{"compound": "Y-Ru-Ir-In compound Y2RuIrIn", "space_group": "No. 44", "method": "PBEsol + SOC", "Eliashberg coupling constant λ": 0.44, "percentage of the electron-phonon coupling constant λ from the three lowest branches [%]": 28, "superconducting transition temperature [K]": 0.49, "T_c^aniso [K]": 0.66, "critical temperature T_c estimated with McMillan's equation [K]": 0.56, "superconducting transition temperature from the Allen–Dynes formula [K]": 0.57}
{"compound": "Pd-Au compound Pd7Au2", "space_group": "No. 162", "method": "DFT-r2SCAN", "remark": "metallic, and in good metals electrons carry most of the heat", "B/G ratio": 3.55, "longitudinal acoustic velocity [km s⁻¹]": 4.24, "sound velocity v_T (shear mode) [km s⁻¹]": 1.92, "v_m [km s⁻¹]": 2.16, "characteristic Debye temperature Θ [K]": 258, "theoretical minimum κ_L [W m⁻¹ K⁻¹]": 0.72}